Calculated properties

strontium lanthanum silver telluride (SrLaAgTe3) (C2/m) was studied in r²SCAN+rVV10, where its average Bader volume of Ag equals 24.8 Å^3, its average Bader volume of Sr equals 20.9 Å^3, its average Bader volume of La equals 23.1 Å^3 and its average Bader volume of Te equals 44.0 Å^3.
the Sr-Mg-Al compound Sr2Mg5Al5 (Pmmm) was studied in r2SCAN meta-GGA, where its minimum magnesium–aluminum bond distance d_min equals 2.88 Å, its nearest-neighbour Mg–Mg distance equals 2.95 Å and its minimum strontium–magnesium bond distance d_min equals 3.33 Å.
Within r²SCAN+rVV10, barium gallium selenide (Ba2GaSe4) (P2_1/m) is found to have a 5d-projected local density of states at the Fermi level per eV per barium atom of 0.010, a 4s-projected local density of states at the Fermi level per eV per gallium atom of 0.005, a 4p-projected local density of states at the Fermi level per eV per gallium atom of 0.013 and a 4p-projected local density of states at the Fermi level per eV per selenium atom of 0.11.
Within r²SCAN+rVV10 shifted to the HSE06 gap, LiPdH2F8 (P-1) is found to have a refractive index at 589 nm in a direction 4° from the b axis of 0.73, a n(589 nm) at 15° from c of 1.83 and an index of refraction at 589 nm along a principal axis tilted 14° from a of 2.67.
scandium iron zinc carbide (Sc2FeZnC) (P4/mmm) was studied in r2SCAN meta-GGA, where its volume dependence of the magnetic moment, ∂ln m/∂ln V equals 1.60 and its bulk modulus of elasticity equals 112 GPa.
the hexagonal Ta3AlC2 (0001)/hexagonal Ta2AlC (0001) interface was studied in r²SCAN+rVV10, where its work of separation equals 6.99 J/m2, its shortest film–substrate distance equals 2.99 Å and its Φ(Ta3AlC2) − Φ(Ta2AlC) equals -0.07 eV.
Within r2SCAN meta-GGA, barium aluminum zirconium oxide (Ba3Al2ZrO8) (P-3m1) is found to have a G of 59.8 GPa, a modulus of elasticity of 152 GPa, a Poisson's ratio of 0.27, a ρ of 5.33 g/cm^3, a bulk modulus of elasticity of 110 GPa and a universal anisotropy factor AU of 0.75.
ZnAl2Te2Se2 (P1) was studied in r²SCAN+rVV10, where its single-crystal elastic constant C24 equals -8.1 GPa, its single-crystal elastic constant C25 equals 0.7 GPa, its single-crystal elastic constant C26 equals 0.7 GPa, its single-crystal elastic constant C34 equals -7.3 GPa, its single-crystal elastic constant C35 equals -0.8 GPa and its single-crystal elastic constant C36 equals 0.0 GPa.
Within HSEsol, SrMgGa2 (R3m) is found to have a DOS near EF (about ±0.2 eV) of 0.403 states/eV per atom and an avg. Fermi velocity vF of 5.437 10⁵ m/s.
Within r2SCAN meta-GGA, K2Na2P4O12·2H2O (P-1) is found to have a conduction-band effective mass of 0.54 m₀.
Within r²SCAN+rVV10, rock-salt YTe (Fm-3m) is found to have an E_f of -1.54 eV atom⁻¹.
Ga2Li2SeS3 (C2) was studied in WC, where its directionally averaged hole effective mass (harmonic mean) equals 0.551 m₀ and its mixing energy relative to LiGaS2 and LiGaSe2 in the I-42d structure equals 2.365 meV per atom.
the V-Cr-Ru compound V5Cr4Ru (P4/mmm) was studied in r2SCAN meta-GGA, where its 3d-projected local density of states at the Fermi level per eV per vanadium atom equals 0.71, its 3d-projected local density of states at the Fermi level per eV per chromium atom equals 0.51 and its 4d-projected local density of states at the Fermi level per eV per ruthenium atom equals 0.24.
MnPtPaO6 (C2/c) was studied in r2SCAN meta-GGA, where its antiferromagnetic-to-paramagnetic transition temperature equals 56 K, its molecular-field ordering temperature equals 67 K, its Weiss constant θ equals 12 K, its total magnon bandwidth W_mag equals 13 meV, its maximum magnon propagation speed equals 3.5 km/s and its smallest spin wave velocity equals 2.1 km/s.
the Y-Fe-Co compound Y3Fe8Co (R-3m) was studied in r²SCAN + SOC, where its μ_orb of Co (spins ∥ c) equals 0.068 μ_B and its m_orb(Co) for M ∥ a equals 0.064 μ_B.
a (11-1)-oriented Rb2GeS3 surface (C2/m) was studied in r²SCAN+rVV10 (remark: about 0.7 eV more on a face of like energy), where its surface EA (semi-local DFT) equals 2.15 eV and its surface IE (semilocal DFT) equals 4.81 eV.
Within r²SCAN+rVV10, CaI2·2H2O (C2/m) is found to have an E above hull of 3 meV per atom, an E_coh per atom of 3.59 eV atom⁻¹, a ρ of 3.10 g/cm^3 and an energy of formation including the spin-orbit interaction of -1.346 eV atom⁻¹.
A single Pb ↔ Sn site swap in lead tin telluride (PbSnTe2) (R-3m) (charge: 0) was studied in r²SCAN+rVV10, where its energy required to interchange two atoms on nearby lattice sites equals 0.01 eV.
the Mg-Hf-Co compound MgHf3Co8 (P3m1) was studied in r2SCAN meta-GGA, where its magnetization equals 0.73 T and its degree of spin polarisation at the Fermi energy equals -46 %.
the Au-Ag-Pd-Sn compound AuAgPdSn (Ama2) (in the AuCuPdSn lattice) was studied in GGA-PBEsol, where its DOS near EF (about ±0.2 eV) equals 0.356 states/eV per atom.
Within r2SCAN meta-GGA, the Eu-Pt-Sn compound EuPtSn (Pnma) is found to have an absolute local spin moment on Eu including SOC of 6.70 μ_B.
Within SevenNet-0 (machine-learned potential), the (11-20) surface of Ti4InSiC2 (P-6m2) (6.1 Å film) is found to have an E_surf of 1.90 J/m2.
Within r²SCAN+U, lithium thallium chromium fluoride (Li2TlCrF6) (C2/c) is found to have an E above hull of 28 meV per atom, a ρ of 4.90 g/cm^3 and an energy of formation including the spin-orbit interaction of -2.867 eV atom⁻¹.
Within HSE06 hybrid DFT, TiSc4O4Se4 (C2/m) is found to have a calculated electronic band gap of 0.64 eV.
An ultrathin sheet of lead iodide (PbI2) (P3m1) (2-layer) was studied in HSE06 hybrid DFT, where its CBM depth below vacuum equals 3.63 eV.
K3LiCd2H8 (P-3m1) was studied in r2SCAN meta-GGA, where its electron effective mass mn* (density of states) equals 0.87 m₀, its effective DOS Nc (T = 300 K) equals 2.1e+19 cm⁻³, its energy offset of the second conduction band from the first equals 0.98 eV, its effective mass of a hole (m*h) equals 1.7 m₀, its mh* (DOS) equals 6.1 m₀ and its VB effective density of states at room temperature equals 3.8e+20 cm⁻³.
Within MACE-MPA-0 (machine-learned potential), the point defect v_C[0] (next to 4 Nb and 2 V) in niobium vanadium carbide (NbVC) (C2/m) (36-atom simulation cell, with respect to the elemental phases) is found to have a formation energy E_f of 1.90 eV.
Within HSE06 hybrid DFT, GeAs2O5 (P2_1) is found to have a calculated electronic band gap of 4.98 eV.
sodium gallium oxide (NaGaO2) (I-42d) (biaxially strained by -3% in the (100) plane) was studied in HSE06+BSE, where its refractive index at λ = 589 nm from the Bethe–Salpeter equation equals 1.861.
Ir5Cu2 (Immm) was studied in r2SCAN meta-GGA, where its ρ equals 19.06 g/cm^3, its mean nearest-neighbour distance equals 2.639 Å, its a-axis length equals 2.712 Å, its unit-cell edge length b equals 3.765 Å, its cell parameter along the c axis equals 18.58 Å and its avg. distance from Ir to its 12 NNs equals 2.677 Å.
Within r²SCAN+U, bismuth zinc nickel oxide (Bi2ZnNiO6) (P2_1/c) is found to have a D(EF) with spin-orbit interaction of 0.09 per eV per atom.
ZrSiTe (P4/nmm) was studied in HSE06 + SOC, where its intrinsic Seebeck coefficient at room temperature equals -5 μV/K and its intrinsic Seebeck coefficient at 600 K equals -9 μV/K.